Simulation summary

Crystal; Space group; Theory; Remark; Result
Al3AuLa; I4mm, No. 107; GGA-PBEsol; -; "unit-cell volume 205.3 Å³; number of formula units Z 2"
NiAlO6H6; P1, No. 1; r²SCAN+U+rVV10; -; "unit cell volume 92.54 Å³; number of formula units Z 1; volume per atom 6.610 Å³"
Zn4Ni5Ir; P4/mmm, No. 123; PET-OMat-S (machine-learned potential); -; conventional cell volume (Z = 1) 121.6 Å³
MoTiN2; P63/mmc, No. 194; GGA-PBE; -; "conventional cell volume 79.26 Å³; number of atoms in the cell 8; volume per atom 9.907 Å³"
RuPdAcO6; P-31c, No. 163; r²SCAN; -; "unit cell volume 253.1 Å³; number of atoms in the cell 18"
Mo2TaS6; Cm, No. 8; r²SCAN+D3(BJ); -; "unit-cell volume 327.9 Å³; number of atoms in the cell 18; volume per atom 18.21 Å³"
Ag4CaBa3Se2Te2F4; I4mm, No. 107; HSE; -; "unit cell volume (32 atoms) 737.1 Å³; volume per atom 23.04 Å³"
Hg2PF; R3m; MACE-MPA-0 (machine-learned potential); -; unit cell volume (hexagonal axes, 12 atoms) 296.6 Å³
GaTlO2Cl2; C2/c, No. 15; LDA; -; "unit cell volume (24 atoms) 427.3 Å³; volume per atom 17.81 Å³"
In2Zr; Cmmm, No. 65; r²SCAN; -; "unit-cell volume 266.2 Å³; number of atoms in the cell 12"
InSbSe2; R-3m, No. 166; PET-OMat-S (machine-learned potential); -; "unit cell volume (hexagonal axes, 12 atoms) 337.1 Å³; volume per atom 28.09 Å³"
K3NiC3N3; P63/m, No. 176; r²SCAN; -; "conventional cell volume (Z = 2) 436.0 Å³; volume per atom 21.80 Å³"
defect chalcopyrite Ga2MnSe4; -; N12; -; "unit cell volume 341.9 Å³; number of atoms in the cell 14"
Zn3Pd4La2; Cmce, No. 64; r²SCAN; -; volume of the conventional unit cell (36 atoms) 680.4 Å³
Al4Ga5Ag; C2/m, No. 12; r²SCAN; -; "unit cell volume (Z = 2) 363.8 Å³; volume per atom 18.19 Å³"
Al3GaAsP2Sb; Cm, No. 8; GGA-PBEsol; -; "unit cell volume 367.2 Å³; number of formula units Z 2"
TiAs2S5; C2, No. 5; vdW-DF-cx; -; cell volume (Z = 2) 334.4 Å³
BeMg2CdTe4; P-42m; r²SCAN; -; cell volume (8 atoms) 248.3 Å³
Na2O2; P-62m; revPBE; -; "unit cell volume 162.1 Å³; number of atoms in the cell 12"
PbCd2S2Te; P3m1, No. 156; r²SCAN; -; unit cell volume (6 atoms) 191.4 Å³
PbSn3La4O4; I4mm, No. 107; MACE-MPA-0 (machine-learned potential); -; unit-cell volume (24 atoms) 558.6 Å³
ordered NaBr0.5Cl0.5; Cmmm, No. 65; BEEF-vdW; -; unit cell volume (16 atoms) 549.3 Å³
AlGaCu; P4/nmm, No. 129; r²SCAN; -; "volume of the unit cell 94.30 Å³; number of atoms in the cell 6; volume per atom 15.72 Å³"
A15 IrNb3; -; PBE0; -; "volume of the conventional unit cell 135.2 Å³; number of formula units Z 2"
TlKCl2; R-3m, No. 166; MS2; -; "cell volume (hexagonal axes) 386.6 Å³; number of atoms in the cell 12"
Ge4Te3Se; R3m; PET-OMat-S (machine-learned potential); -; "volume of the unit cell (hexagonal axes) 659.6 Å³; number of formula units Z 3"
Mo5Al2; R-3m, No. 166; MS2; -; "cell volume (hexagonal axes) 322.6 Å³; number of formula units Z 3; volume per atom 15.36 Å³"
face-centered cubic Sn; -; GGA-PBE; -; conventional cell volume (4 atoms) 112.6 Å³
Al4Sb3Se; Cmmm, No. 65; GGA-PBEsol; -; "cell volume 356.1 Å³; number of atoms in the cell 16"
MgAs2; I4122, No. 98; GGA-PBEsol; -; "conventional cell volume 284.3 Å³; number of formula units Z 4"
Al3AuFeMn; I4/mmm, No. 139; PET-OMat-S (machine-learned potential); doubtful: it relaxed to a cell whose proportions differ from the given one's by over 8%; "volume of the conventional unit cell 331.0 Å³; number of atoms in the cell 24; volume per atom 13.79 Å³"
AgLaBaS3; Cmcm, No. 63; r²SCAN+rVV10; -; "unit-cell volume 621.1 Å³; number of formula units Z 4; volume per atom 25.88 Å³"